{"formula": "Ba2SrO3", "sg": "Fddd", "xc": "r2SCAN", "occupation n_5p per Ba atom": 5.9, "mean energy of the filled barium 5p states measured from the valence band edge [eV]": -10.91, "occupation n_2p per O atom": 5.4, "mean energy of the filled oxygen 2p states measured from the valence band edge [eV]": -0.87}
{"formula": "wurtzite ZnO", "case": "complex of a copper-for-zinc substitution and a zinc self-interstitial", "xc": "HSE06", "remark": "Cu_Zn–Zn_i(+2) has rearranged away from the named sites", "pairing energy (positive means attraction) for Fermi level at the valence band maximum [eV]": 0.40}
{"formula": "Y2AgAl", "sg": "Pmma", "xc": "r2SCAN", "average Bader charge of Y [e]": 1.48, "average Bader charge of Ag [e]": -1.56, "average Bader charge of Al [e]": -1.40}
{"formula": "KInP2S7", "sg": "C2", "case": "at 0.5 GPa", "xc": "HSE06", "electron band mass [m0]": 1.43}
{"formula": "BaLa4Te5", "sg": "C2/m", "xc": "r2SCAN+rVV10", "imaginary part of the dielectric constant due to interband transitions at 0.5 eV": 37, "imaginary part of the dielectric constant due to interband transitions at 0.75 eV": 7.9, "imaginary part of the dielectric constant due to interband transitions at 1 eV": 3.3, "imaginary part of the dielectric constant due to interband transitions at 1.25 eV": 2.6, "imaginary part of the dielectric constant due to interband transitions at 1.5 eV": 2.5, "imaginary part of the dielectric constant due to interband transitions at 2 eV": 3.3}
{"formula": "CrZrSbO6", "sg": "P42nm", "case": "at 600 K", "xc": "r2SCAN+U", "phonon frequency at which cumulative κ_lat reaches 50% of the total [cm^-1]": 85, "phonon frequency at which cumulative κ_lat reaches 90% of the total [cm^-1]": 240}
{"formula": "Sr3AlP3", "sg": "Cmce", "case": "strontium-site vacancy, Wyckoff site 8f, x = 0, y = 0.17, z = 0.15", "xc": "r2SCAN+rVV10 with HSE06 band edges", "emission bandwidth at room temperature for electron capture by a center of charge -1 [eV]": 0.33}
{"formula": "AgTaWO6", "sg": "R3", "case": "mobile holes (h⁺)", "xc": "r2SCAN+SOC", "max. power factor/τ (T = 300 K) [×10¹⁰ W/(m K² s)]": 27, "max. power factor/τ (T = 600 K) [×10¹⁰ W/(m K² s)]": 30, "max. power factor/τ (T = 900 K) [×10¹⁰ W/(m K² s)]": 28}
{"formula": "Lu4CuIn3", "sg": "P4/mmm", "xc": "PET-OMat-S (machine-learned potential)", "stiffness matrix element C44 [GPa]": 44.82, "Poisson's ratio (Hill)": 0.275, "vL (polycrystal) [km s⁻¹]": 3.317, "transverse wave speed cT in a polycrystalline solid [km s⁻¹]": 1.848, "elastic Debye temperature θD [K]": 213.2}
{"formula": "hexagonal WN", "sg": "P-6m2", "case": "sheared by +5.4% between the [1-100] and [11-20] axes", "xc": "r2SCAN", "average nearest-neighbour interatomic distance [Å]": 2.173, "minimum first-shell coordination distance d_min of W [Å]": 2.173, "longest W bond length in the first coordination shell [Å]": 2.211}
{"formula": "ordered RuSb0.5As1.5", "sg": "Pm", "xc": "r2SCAN", "mean on-site interatomic force constant (IFC) for Ru [N/m]": 259, "mean on-site interatomic force constant (IFC) for Sb [N/m]": 223, "mean on-site interatomic force constant (IFC) for As [N/m]": 189}
{"formula": "La4ZrSn3", "sg": "I4/mcm", "case": "119Sn Mössbauer effect", "xc": "r2SCAN", "site-averaged isomer shift δIS (CaSnO3 or SnO2 reference) [mm/s]": 1.82}
{"formula": "La2O3", "sg": "P-3m1", "case": "C_i diffusion, hexagonal, -2 charge state", "xc": "r2SCAN", "migration energy for two-dimensional diffusion in the (0 0 1) plane [eV]": 1.96, "Em (3D, upper bound) [eV]": 2.44}
{"formula": "YCoGe2", "sg": "Immm", "xc": "r2SCAN", "imaginary part of the dielectric constant due to interband transitions at 3 eV": 16, "imaginary part of the dielectric constant due to interband transitions at 5 eV": 12}
{"formula": "V3CrAl2C2", "sg": "P3m1", "xc": "r2SCAN", "remark": "metallic, and in good metals electrons carry most of the heat", "ratio of bulk modulus to shear modulus": 1.26, "longitudinal acoustic velocity [km s⁻¹]": 8.38, "shear wave velocity [km s⁻¹]": 5.21, "average sound velocity [km s⁻¹]": 5.74, "Debye temperature (ΘD) [K]": 752, "minimum lattice thermal conductivity κ_min [W/m·K]": 2.0}
{"formula": "Tl3Mn2PaS6", "sg": "C2/m", "xc": "r2SCAN", "average Bader charge of Tl [e]": 0.60, "average Bader charge of Mn [e]": 1.29, "average Bader charge of Pa [e]": 2.33, "average Bader charge of S [e]": -1.12}